Computed values

The point defect $\mathrm{Sb_{Al}}$ in Cs$_{3}$Al$_{2}$Sb$_{3}$ (#11) (at the defect's most favorable μ limit) was studied in r2SCAN+rVV10 with HSE06 band edges, where its defect formation energy at mid-gap equals 0.90 eV. KTlGeF$_{6}$ (#149) was studied in r²SCAN, where its germanium electric field gradient (V$_{zz}$) equals 0.54 ×10²¹ V/m², its asymmetry parameter of the electric field gradient at Ge equals 0.00, its magnitude of C$_{Q}$(Ge) equals 2.58 MHz, its max. NQR freq. (Ge) equals 0.430 MHz, its fluorine electric field gradient (V$_{zz}$) equals 13.7 ×10²¹ V/m² and its asymmetry parameter of the electric field gradient at F equals 0.10. Interstitial Cl in monoclinic GeP (C2/m) was studied in r2SCAN+rVV10, against HSE06's band edges, where its donor level below the CBM equals 0.63 eV, its acceptor ionization energy ΔE$_{A}$ from the valence band edge equals 0.49 eV and its depth of the deepest CTL from the closest band edge equals 0.49 eV. Within r2SCAN+U, Ba$_{3}$Fe$_{2}$O$_{7}$ (#139) is found to have a μ_0M_s of 0.56 T and a Fermi-level spin polarization of 100 %. CsIr(PO$_{4}$)$_{2}$ (#148) was studied in r²SCAN, where its magnetic moment equals 0.2 μB/atom. Within r2SCAN+rVV10, OsBrCl$_{4}$ (#2) is found to have an electron DOS mass m$_{de}$ of 11 m0, a CB effective density of states at room temperature of 9.1e+20 per cm³, an energy separation to the next conduction band of the same spin of 0.01 eV, a hole effective mass m$_{h}$* of 5.1 m0, a m$_{h}$* (DOS) of 7.4 m0 and an effective density of states at the valence band edge at room temperature of 5e+20 per cm³. Within r²SCAN, the point defect $\mathrm{Pb_{Cu}}$ in wurtz-stannite copper zinc silicon sulfide (1/8 substitution) is found to have a total spin moment per cell of 1 Bohr magnetons and a largest atomic spin magnetic moment of 0.180 Bohr magnetons. Within r²SCAN, a Hf$_{2}$MnCo(102) slab (#123) (terminated by Hf$_{2}$MnCo over Hf$_{2}$MnCo) is found to have a surface energy σ of 1.9 J/m2. Within rev-vdW-DF2, TlBiO$_{3}$ (#33) is found to have a magnetic moment of 0.0 μB/atom. CuZr3N4 (I4/mmm) was studied in HSE06, where its ΔE$_{f}$ equals -1.3 eV per atom. Within r2SCAN+rVV10, Pm$\bar{3}$m NiAl (110) on top of P$\bar{6}$m2 MoP (0001) is found to have a work of separation of 4.30 J/m2, a d$_{min}$ (film–substrate) of 2.44 angstrom and a contact potential difference Φ(NiAl) − Φ(MoP) of 0.625 eV. tetragonal SrHfO3 (I4/mcm) was studied in r²SCAN (remark: has imaginary modes), where its ion-clamped dielectric constant equals 4.09, its refractive index equals 2.02, its optical birefringence equals 0.027, its R (below E$_{g}$) equals 0.114, its electronic polarizability equals 8.28 Å³ per formula unit and its maximum polar LO phonon wavenumber equals 735 cm-1.